Calculated properties

CoCr₂Se₄ [No. 227] was studied in DFT-r2SCAN, where its mass density equals 5.57 g/cm3, its energy above the convex hull of competing phases equals -29 meV/atom and its cohesive energy Ec equals 3.83 eV per atom.
NiAs-type titanium monoantimonide was studied in DFT-r2SCAN, where its mass density equals 6.39 g/cm3, its cohesive energy Ec equals 4.18 eV per atom and its DOS at the Fermi level equals 0.83 per eV per atom.